compound; symmetry; functional; result
GaRhRuZr; F-43m; DFT (r2SCAN); "cell volume V 245.8 Å³; number of atoms in the cell 16; volume per atom 15.37 Å³"
dichromium carbide (Cr2C); Pnnm; DFT (r2SCAN); "unit cell volume 63.54 Å³; number of formula units Z 2"
Rh2BaGeSb; I4mm; DFT (r2SCAN); "unit cell volume 233.6 Å³; number of formula units Z 2; volume per atom 23.36 Å³"
211 MAX phase AlHf2C; -; DFT (r2SCAN); "unit cell volume 132.3 Å³; number of atoms in the cell 8; volume per atom 16.54 Å³"
zinc selenide (ZnSe); I4/m; SevenNet-l3i5 (machine-learned potential); unit cell volume (16 atoms) 451.5 Å³
Cs2Te2; Cmmm; r²SCAN+rVV10; "unit-cell volume 353.6 Å³; number of atoms in the cell 8; volume per atom 44.20 Å³"
Ba3Lu4O9; R3; PBEsol+D3(BJ); unit cell volume (hexagonal axes, Z = 3) 750.6 Å³
Al5Ga; C2/m; SevenNet-0 (machine-learned potential); "volume of the conventional unit cell 200.7 Å³; number of formula units Z 2"
KZnSb; P4/nmm; DFT (PBE); "cell volume 178.6 Å³; number of atoms in the cell 6"
VSeBr; P21/m; rVV10; volume of the unit cell (6 atoms) 140.9 Å³
SnHfSrBaO6; F-43m; PET-OMat-S (machine-learned potential); "unit cell volume 575.3 Å³; number of atoms in the cell 40; volume per atom 14.38 Å³"
B2 iron monosilicide; -; DFT (PBEsol); "unit cell volume 20.39 Å³; number of atoms in the cell 2"
Fe2O5As; C2/c; hybrid DFT (HSE06); "volume of the unit cell 385.0 Å³; number of atoms in the cell 32; volume per atom 12.03 Å³"
PtPd2Mg3; Cmmm; DFT (r2SCAN); unit cell volume (12 atoms) 187.1 Å³
C12H4Cl4S4; P21/c; r²SCAN+rVV10; "unit cell volume 693.1 Å³; number of formula units Z 2; volume per atom 14.44 Å³"
Sr3SiO5; I4/mcm; DFT (r2SCAN); "unit cell volume 510.1 Å³; number of atoms in the cell 36"
Ca4PSbO; I4mm; DFT (PBEsol); "unit cell volume 324.7 Å³; number of formula units Z 2"
SnGa2Ca2; Cmmm; DFT (r2SCAN); conventional cell volume (10 atoms) 238.2 Å³
copper silver selenide (AgCuSe); C2/m; r²SCAN+rVV10; cell volume V (24 atoms) 441.1 Å³
NiLuC2; P4/nmm; hybrid DFT (HSE06); "volume of the unit cell 87.44 Å³; number of atoms in the cell 8"
ZnNi2Si2; P-3m1; DFT (r2SCAN); "volume of the unit cell 62.30 Å³; number of atoms in the cell 5"
MgBe3O4; Amm2; DFT (PBE); "volume of the conventional unit cell (Z = 2) 137.2 Å³; volume per atom 8.573 Å³"
LuTeCl; Pmmn; r²SCAN+D4; "unit cell volume 190.1 Å³; number of atoms in the cell 6; volume per atom 31.69 Å³"
In2Sb2STe5; P1; PET-OMat-S+D3(BJ) (machine-learned potential); "unit-cell volume 296.2 Å³; number of atoms in the cell 10"
MoW; P21/m; DFT (PBEsol); "cell volume 62.16 Å³; number of formula units Z 2"
LiB2H6; P2; DFT (PBE); "unit cell volume 171.7 Å³; number of atoms in the cell 18; volume per atom 9.540 Å³"
TiCo4Ag3; I4/mmm; SOGGA; "volume of the conventional unit cell 210.2 Å³; number of atoms in the cell 16"
Al2PAs; R3m; DFT (PBE); "volume of the conventional unit cell (hexagonal axes) 267.0 Å³; number of formula units Z 3"
Lu2Y2S3O4; Amm2; DFT (PBEsol); "conventional cell volume 352.0 Å³; number of atoms in the cell 22; volume per atom 16.00 Å³"
CrTaTi; C2/c; DFT (r2SCAN); volume of the unit cell (Z = 48) 2328 Å³
TlCsBr2; P-3m1; DFT (PBEsol); "unit cell volume 161.9 Å³; number of formula units Z 1; volume per atom 40.47 Å³"
Ti4InSnC2; P-6m2; hybrid DFT (HSE06); cell volume (Z = 1) 117.9 Å³